Calculated properties

Compound & Symmetry & Functional & Result \\
\hline
BaTa$_2$S$_6$ (barium tantalum sulfide) & C2/m & r²SCAN+rVV10 & m$_e$* (DOS) 2.6 m₀; conduction band effective density of states N$_c$ at 300 K 1e+20 cm⁻³; E$_{CB2}$ − E$_{CB1}$ 0.49 eV; hole effective mass 0.75 m₀; DOS effective mass m*$_{DOS}$ (holes) 0.73 m₀; VB effective density of states at 300 K 1.6e+19 cm⁻³ \\
NaLiReBr$_6$ (sodium lithium rhenium bromide) & P$\bar{3}$1c & r²SCAN+rVV10 & m$_e$* (DOS) 7.4 m₀; conduction band effective density of states N$_c$ at 300 K 5e+20 cm⁻³; E(next same-spin CB) − E(lowest CB) 0.00 eV; hole effective mass 5.3 m₀; DOS effective mass m*$_{DOS}$ (holes) 5.2 m₀; VB effective density of states at 300 K 3e+20 cm⁻³ \\
CsTlO$_2$ (cesium thallium oxide) & R$\bar{3}$m & DFT-r2SCAN & m$_e$* (DOS) 0.33 m₀; conduction band effective density of states N$_c$ at 300 K 4.8e+18 cm⁻³; E$_{CB2}$ − E$_{CB1}$ 3.41 eV; hole effective mass 2.1 m₀; DOS effective mass m*$_{DOS}$ (holes) 11 m₀; VB effective density of states at 300 K 8.8e+20 cm⁻³ \\
Li$_2$PdTeO$_6$ & R3 & DFT-r2SCAN & m$_e$* (DOS) 12 m₀; conduction band effective density of states N$_c$ at 300 K 1.1e+21 cm⁻³; E$_{CB2}$ − E$_{CB1}$ 0.20 eV; hole effective mass 4.6 m₀; DOS effective mass m*$_{DOS}$ (holes) 15 m₀; VB effective density of states at 300 K 1.5e+21 cm⁻³ \\
Cr$_3$(PO$_4$)$_2$ (chromous phosphate) & P$\bar{1}$ & r²SCAN+U & m$_e$* (DOS) 11 m₀; conduction band effective density of states N$_c$ at 300 K 8.8e+20 cm⁻³; E(next same-spin CB) − E(lowest CB) 0.03 eV; hole effective mass 9.2 m₀; DOS effective mass m*$_{DOS}$ (holes) 7.5 m₀; VB effective density of states at 300 K 5.2e+20 cm⁻³ \\
CsRb$_2$K(TeO$_3$)$_2$ & P321 & DFT-r2SCAN & m$_e$* (DOS) 1.9 m₀; conduction band effective density of states N$_c$ at 300 K 6.6e+19 cm⁻³; E$_{CB2}$ − E$_{CB1}$ 0.75 eV; hole effective mass 8.4 m₀; DOS effective mass m*$_{DOS}$ (holes) 7.0 m₀; VB effective density of states at 300 K 4.6e+20 cm⁻³ \\
Pb$_4$GeTe$_5$ & I4 & r²SCAN+rVV10 & m$_e$* (DOS) 0.76 m₀; conduction band effective density of states N$_c$ at 300 K 1.7e+19 cm⁻³; E$_{CB2}$ − E$_{CB1}$ 0.24 eV; hole effective mass 0.20 m₀; DOS effective mass m*$_{DOS}$ (holes) 0.84 m₀; VB effective density of states at 300 K 1.9e+19 cm⁻³ \\
Cs2SeS2 & Cmc21 & r²SCAN+rVV10 & m$_e$* (DOS) 0.92 m₀; conduction band effective density of states N$_c$ at 300 K 2.2e+19 cm⁻³; E$_{CB2}$ − E$_{CB1}$ 0.96 eV; hole effective mass 4.8 m₀; DOS effective mass m*$_{DOS}$ (holes) 5.8 m₀; VB effective density of states at 300 K 3.5e+20 cm⁻³ \\
half-Heusler NdPdBi & - & r²SCAN+rVV10 & m$_e$* (DOS) 2.1 m₀; conduction band effective density of states N$_c$ at 300 K 7.9e+19 cm⁻³; E$_{CB2}$ − E$_{CB1}$ 1.79 eV; hole effective mass 0.22 m₀; DOS effective mass m*$_{DOS}$ (holes) 0.61 m₀; VB effective density of states at 300 K 1.2e+19 cm⁻³ \\
Rb2TbNpO6 & Fm-3m & DFT-r2SCAN & m$_e$* (DOS) 49 m₀; conduction band effective density of states N$_c$ at 300 K 8.5e+21 cm⁻³; E$_{CB2}$ − E$_{CB1}$ 0.78 eV; hole effective mass 2.6 m₀; DOS effective mass m*$_{DOS}$ (holes) 24 m₀; VB effective density of states at 300 K 2.9e+21 cm⁻³ \\
LuZrF$_7$ (lutetium zirconium fluoride) & P2$_1$ & DFT-r2SCAN & m$_e$* (DOS) 5.3 m₀; conduction band effective density of states N$_c$ at 300 K 3e+20 cm⁻³; E$_{CB2}$ − E$_{CB1}$ 0.00 eV; hole effective mass 34 m₀; DOS effective mass m*$_{DOS}$ (holes) 28 m₀; VB effective density of states at 300 K 3.7e+21 cm⁻³ \\
Ca$_2$NiAsO$_6$ & P2$_1$/m & r²SCAN+U & m$_e$* (DOS) 5.4 m₀; conduction band effective density of states N$_c$ at 300 K 3.2e+20 cm⁻³; E(next same-spin CB) − E(lowest CB) 1.01 eV; hole effective mass 5.6 m₀; DOS effective mass m*$_{DOS}$ (holes) 9.1 m₀; VB effective density of states at 300 K 6.8e+20 cm⁻³ \\
paracostibite (cobalt antimony sulfide) & - & DFT-r2SCAN & m$_e$* (DOS) 2.6 m₀; conduction band effective density of states N$_c$ at 300 K 1.1e+20 cm⁻³; E$_{CB2}$ − E$_{CB1}$ 0.00 eV; hole effective mass 1.4 m₀; DOS effective mass m*$_{DOS}$ (holes) 3.8 m₀; VB effective density of states at 300 K 1.9e+20 cm⁻³ \\
ErInSnCl$_6$ (erbium indium tin chloride) & P312 & r²SCAN+rVV10 & m$_e$* (DOS) 2.7 m₀; conduction band effective density of states N$_c$ at 300 K 1.1e+20 cm⁻³; E$_{CB2}$ − E$_{CB1}$ 0.12 eV; hole effective mass 1.6 m₀; DOS effective mass m*$_{DOS}$ (holes) 1.8 m₀; VB effective density of states at 300 K 6.2e+19 cm⁻³ \\
RbSrNbSe4 & P21/m & r²SCAN+rVV10 & m$_e$* (DOS) 1.6 m₀; conduction band effective density of states N$_c$ at 300 K 5e+19 cm⁻³; E$_{CB2}$ − E$_{CB1}$ 0.24 eV; hole effective mass 1.1 m₀; DOS effective mass m*$_{DOS}$ (holes) 3.2 m₀; VB effective density of states at 300 K 1.4e+20 cm⁻³ \\
KMoSbO$_5$ & P2$_1$/c & DFT-r2SCAN & m$_e$* (DOS) 8.6 m₀; conduction band effective density of states N$_c$ at 300 K 6.3e+20 cm⁻³; E$_{CB2}$ − E$_{CB1}$ 0.00 eV; hole effective mass 9.9 m₀; DOS effective mass m*$_{DOS}$ (holes) 11 m₀; VB effective density of states at 300 K 9.2e+20 cm⁻³ \\
KVTeO$_6$ & P$\bar{3}$1c & DFT-r2SCAN & m$_e$* (DOS) 2.8 m₀; conduction band effective density of states N$_c$ at 300 K 1.2e+20 cm⁻³; E$_{CB2}$ − E$_{CB1}$ 0.00 eV; hole effective mass 7.6 m₀; DOS effective mass m*$_{DOS}$ (holes) 11 m₀; VB effective density of states at 300 K 9.6e+20 cm⁻³ \\
CaBi$_2$O$_5$ (calcium bismuth oxide) & P2$_1$/c & DFT-r2SCAN & m$_e$* (DOS) 4.1 m₀; conduction band effective density of states N$_c$ at 300 K 2.1e+20 cm⁻³; E$_{CB2}$ − E$_{CB1}$ 0.06 eV; hole effective mass 2.7 m₀; DOS effective mass m*$_{DOS}$ (holes) 5.4 m₀; VB effective density of states at 300 K 3.1e+20 cm⁻³ \\
Fr2HgF4 & I4/mmm & DFT-r2SCAN & m$_e$* (DOS) 0.52 m₀; conduction band effective density of states N$_c$ at 300 K 9.5e+18 cm⁻³; E$_{CB2}$ − E$_{CB1}$ 3.47 eV; hole effective mass 1.6 m₀; DOS effective mass m*$_{DOS}$ (holes) 4.0 m₀; VB effective density of states at 300 K 2e+20 cm⁻³ \\
NiNb$_2$O$_6$ (nickel niobate) & P321 & r²SCAN+U & m$_e$* (DOS) 5.1 m₀; conduction band effective density of states N$_c$ at 300 K 2.8e+20 cm⁻³; E(next same-spin CB) − E(lowest CB) 0.07 eV; hole effective mass 4.9 m₀; DOS effective mass m*$_{DOS}$ (holes) 6.0 m₀; VB effective density of states at 300 K 3.7e+20 cm⁻³ \\
Mg$_2$VBr$_6$ (magnesium vanadium bromide) & P$\bar{3}$1m & r²SCAN+U+rVV10 & m$_e$* (DOS) 12 m₀; conduction band effective density of states N$_c$ at 300 K 1.1e+21 cm⁻³; E(next same-spin CB) − E(lowest CB) 0.00 eV; hole effective mass 11 m₀; DOS effective mass m*$_{DOS}$ (holes) 9.7 m₀; VB effective density of states at 300 K 7.6e+20 cm⁻³ \\
YScN2 & P4/mmm & DFT-r2SCAN & m$_e$* (DOS) 0.65 m₀; conduction band effective density of states N$_c$ at 300 K 1.3e+19 cm⁻³; E$_{CB2}$ − E$_{CB1}$ 0.00 eV; hole effective mass 0.47 m₀; DOS effective mass m*$_{DOS}$ (holes) 0.99 m₀; VB effective density of states at 300 K 2.5e+19 cm⁻³ \\
K$_3$Y$_3$ZrSe$_8$ (potassium yttrium zirconium selenide) & R$\bar{3}$m & r²SCAN+rVV10 & m$_e$* (DOS) 0.81 m₀; conduction band effective density of states N$_c$ at 300 K 1.8e+19 cm⁻³; E$_{CB2}$ − E$_{CB1}$ 0.12 eV; hole effective mass 0.70 m₀; DOS effective mass m*$_{DOS}$ (holes) 1.6 m₀; VB effective density of states at 300 K 5.1e+19 cm⁻³ \\
Ba$_2$CaCoFe$_2$F$_{14}$ & C2/c & r²SCAN+U & m$_e$* (DOS) 27 m₀; conduction band effective density of states N$_c$ at 300 K 3.6e+21 cm⁻³; E(next same-spin CB) − E(lowest CB) 0.00 eV; ΔE from CBM to opposite-spin CBM 1.82 eV; DOS effective mass m*$_{DOS}$ (holes) 23 m₀; VB effective density of states at 300 K 2.7e+21 cm⁻³ \\